DFT results

LAK predicts that TiCu₂Al (No. 123) has a density of states within about 0.2 eV of the Fermi level of 0.460 states/eV per atom, a mean Fermi velocity of 6.048 10⁵ m/s, a spin polarisation near the Fermi level of 8.10 % and a largest spin moment on one atom of 0.725 μB.

r2SCAN+rVV10 gives Ca3Pd4Bi8 (Pbam) a states at the Fermi level per eV per atom of its element (Ca 3d) of 0.22, a states at the Fermi level per eV per atom of its element (Pd 4d) of 0.22, a states at the Fermi level per eV per atom of its element (Bi 6s) of 0.036 and a states at the Fermi level per eV per atom of its element (Bi 6p) of 0.43.

Measurements on unstrained SrSnO3 (Pnma) find a static permittivity of 12 (ceramic). r2SCAN gives SrSnO₃ (No. 12) (constrained to the CaSnO₃ lattice) a static permittivity of 10.7.

HSE06 predicts that La₄LuZr₃Bi₂Sb₂ (No. 5) has a density of states within about 0.4 eV of the Fermi level of 1.022 states/eV per atom.

r2SCAN predicts that LaPt₃Al₂ (No. 191) has a wavelength (dip in reflectance) of 510 nm and a reflectance (dip in reflectance) of 51 %.

r2SCAN+rVV10 predicts that Y6MnTe2 (P-62m) has a magnetisation of 0.029 T and a spin polarisation at Fermi level of 16 %.

r2SCAN gives Cu2O (Fd-3m) a field gradient Vzz (Cu) of -7.17 ×10²¹ V/m², a field gradient's asymmetry (Cu) of 0.00, a quadrupole coupling size (Cu) of 38.1 MHz, a highest NQR line (Cu) of 19.1 MHz and a field gradient Vzz (O) of 0.00 ×10²¹ V/m².

r2SCAN+rVV10 predicts that TlLuGeTe₃ (No. 11) has a field gradient Vzz (Tl) of 7.71 ×10²¹ V/m², a field gradient's asymmetry (Tl) of 0.63, a field gradient Vzz (Lu) of -3.06 ×10²¹ V/m², a field gradient's asymmetry (Lu) of 0.35, a quadrupole coupling size (Lu) of 258 MHz and a highest NQR line (Lu) of 54.6 MHz.

r2SCAN predicts that SrCa3Co (P21/m) has a net moment of 0.00 μB per atom.

r2SCAN+U and HSE06 predicts that Y₂CrVO₈ (No. 22) has an elastic constant (C11) of 322 GPa, an elastic constant (C12) of 86.2 GPa, an elastic constant (C13) of 92.0 GPa, an elastic constant (C22) of 161 GPa, an elastic constant (C23) of 130 GPa and an elastic constant (C33) of 168 GPa.

PBEsol gives Zn₂Cu (No. 129) a lowest optical phonon at the zone centre (negative if imaginary) of 77.83 cm⁻¹.

r2SCAN+rVV10 with HSE06 band edges predicts that Sb replacing Se (Sb_Se) in RbAgSe₄ (No. 19) (Wyckoff position 4a (0.14, 0.36, 0.82)) has an emission width at 300 K (hole capture at charge -1) of 0.27 eV.

r2SCAN+rVV10 gives La₃Bi₂Te₃ (No. 139) a shear modulus of 26 GPa and a Young's modulus of 66 GPa.

r2SCAN predicts that KRbCd2Ir2Cl12 (C2) (+2% uniaxial strain along [100]) (remark: doubtful) has a mean electron mass of 4.94 electron masses.

r2SCAN+rVV10 gives CsCu₂Sc₃Te₆ (No. 12) a mean electron mass of 0.64 electron masses.

r2SCAN predicts that CuAu₆Al₃ (No. 11) has a resistivity times mean free path along worst axis of 19.8 ×10⁻¹⁶ Ω m².

r2SCAN+rVV10 gives ZnIn2Se2S2 (C2) (at 600 K) a frequency below which heat is carried (50%) of 34 cm-1 and a frequency below which heat is carried (90%) of 70 cm-1.

r2SCAN gives the (0001) facet of hexagonal perovskite Ba₃NiIr₂O₉ (terminated by Ni over BaO₃) a work function of 4.17 eV.

AM05 predicts that Na₂CuAs (No. 63) (uniaxial strain ∥ [001]: -2%) has a calculated smallest direct gap of 0.702 eV.

HSE06 predicts that Fe₂GaC (No. 187) has a net moment of 0.00 μB per atom.

r2SCAN gives the (10-1) surface of SrCa(O2)2 (C2) a surface ionization energy of 4.72 eV.

r2SCAN predicts that non-crystalline Si-B-O-N (cation ratio Si:B = 87:13, N/(N+O) = 0.28) (remark: a learned potential made the glass) has a static dielectric constant of 4.654.

r2SCAN+rVV10 gives CeBr4 (P2/c) a volume of 35.1 Å³ per atom.

HSE06 predicts that Mg4CuAg (P4/mmm) has a volume of 18.8 Å³ per atom.